DFT-r2SCAN run on Sc3ZrSb2 [P-4m2] finished: sizes of spin moments (with spin-orbit coupling, Zr) = 0.50 μB
r2SCAN+rVV10 run on Cs2PuS3 [P2_1/m] finished: sizes of spin moments (with spin-orbit coupling, Pu) = 3.79 μB, net spin moment (with spin-orbit coupling) = 3.86 μB per formula unit
r2SCAN+U run on MnTaMoO6 [P4_2nm] finished: sizes of spin moments (with spin-orbit coupling, Mn) = 4.08 μB, sizes of spin moments (with spin-orbit coupling, Mo) = 0.61 μB
r2SCAN+rVV10 run on K2PbPuS4 [P2/m] finished: sizes of spin moments (with spin-orbit coupling, Pu) = 3.85 μB
DFT-r2SCAN run on NiPt2Cu2 [C2/m] finished: sizes of spin moments (with spin-orbit coupling, Ni) = 0.82 μB, sizes of spin moments (with spin-orbit coupling, Pt) = 0.18 μB, net spin moment (with spin-orbit coupling) = 1.11 μB per formula unit
r2SCAN+rVV10 run on CsGdHgSe3 [Cmcm] finished: sizes of spin moments (with spin-orbit coupling, Gd) = 6.96 μB
DFT-r2SCAN run on Hf3FeAl3Si2 [P-62m] finished: sizes of spin moments (with spin-orbit coupling, Fe) = 1.01 μB
r2SCAN+rVV10 run on InNp2Cl8 [C2/m] finished: sizes of spin moments (with spin-orbit coupling, Np) = 3.20 μB, net spin moment (with spin-orbit coupling) = 6.74 μB per formula unit
DFT-r2SCAN run on Hf2Mn3Ni [R-3m] finished: sizes of spin moments (with spin-orbit coupling, Hf) = 0.65 μB, sizes of spin moments (with spin-orbit coupling, Mn) = 3.13 μB, sizes of spin moments (with spin-orbit coupling, Ni) = 0.62 μB, net spin moment (with spin-orbit coupling) = 7.79 μB per formula unit
DFT-r2SCAN run on Cr2MnAuN [Pmm2] finished: sizes of spin moments (with spin-orbit coupling, Cr) = 2.59 μB, sizes of spin moments (with spin-orbit coupling, Mn) = 3.36 μB
r2SCAN+rVV10 run on Fr2KGdAt6 [Fm-3m] finished: sizes of spin moments (with spin-orbit coupling, Gd) = 6.99 μB, net spin moment (with spin-orbit coupling) = 6.99 μB per formula unit
DFT-r2SCAN run on Hf4Fe2In3Sn2 [P2/m] finished: sizes of spin moments (with spin-orbit coupling, Hf) = 0.14 μB, sizes of spin moments (with spin-orbit coupling, Fe) = 1.57 μB
r2SCAN+U run on TlSr2MnO5 [P4/mmm] finished: sizes of spin moments (with spin-orbit coupling, Mn) = 3.13 μB
r2SCAN+rVV10 run on Fr4VS4 [P4_2/nmc] finished: sizes of spin moments (with spin-orbit coupling, V) = 0.88 μB, net spin moment (with spin-orbit coupling) = 1.00 μB per formula unit
r2SCAN+U run on AlNpF6 [Fm-3m] finished: sizes of spin moments (with spin-orbit coupling, Np) = 3.34 μB, net spin moment (with spin-orbit coupling) = 3.88 μB per formula unit
r2SCAN+U run on Sr4CoSbO8 [Cmmm] finished: sizes of spin moments (with spin-orbit coupling, Co) = 2.99 μB
DFT-r2SCAN run on Ni3Ga2Te2 [R-3m] finished: sizes of spin moments (with spin-orbit coupling, Ni) = 0.24 μB
DFT-r2SCAN run on MnCoRuSb [F-43m] finished: sizes of spin moments (with spin-orbit coupling, Mn) = 3.62 μB, sizes of spin moments (with spin-orbit coupling, Co) = 1.39 μB, sizes of spin moments (with spin-orbit coupling, Ru) = 0.16 μB, net spin moment (with spin-orbit coupling) = 5.01 μB per formula unit
DFT-r2SCAN run on TiIr3Ga2 [Cmmm] finished: sizes of spin moments (with spin-orbit coupling, Ir) = 0.17 μB, net spin moment (with spin-orbit coupling) = 0.59 μB per formula unit
r2SCAN+U run on AgNiNpO6 [P-31c] finished: sizes of spin moments (with spin-orbit coupling, Ag) = 0.48 μB, sizes of spin moments (with spin-orbit coupling, Ni) = 1.41 μB, net spin moment (with spin-orbit coupling) = 0.28 μB per formula unit
DFT-r2SCAN run on URh2Si2 [I4/mmm] finished: sizes of spin moments (with spin-orbit coupling, U) = 2.11 μB
DFT-r2SCAN run on CoPt6Ge [Fmmm] finished: sizes of spin moments (with spin-orbit coupling, Co) = 2.07 μB
r2SCAN+rVV10 run on K3La2CeTe6 [C2/m] finished: sizes of spin moments (with spin-orbit coupling, Ce) = 1.03 μB, net spin moment (with spin-orbit coupling) = 0.99 μB per formula unit
DFT-r2SCAN run on BiNpO4 [P4/mmm] finished: sizes of spin moments (with spin-orbit coupling, Np) = 1.84 μB, net spin moment (with spin-orbit coupling) = 1.88 μB per formula unit